compound	symmetry	functional	result
Mg6STe5	P3m1, trigonal	LDA	cell volume V 363.6 Å³; number of formula units Z 1
AuSrAs	P-6m2, hexagonal	PET-MAD-S 1.6 (machine-learned potential)	cell volume V (9 atoms) 223.4 Å³; volume per atom 24.82 Å³
C6H9NO4	P2_12_12_1, orthorhombic	r²SCAN+rVV10	cell volume V (80 atoms) 636.8 Å³
ZrNCl	Pmmn	PBE	cell volume V 135.8 Å³; number of formula units Z 2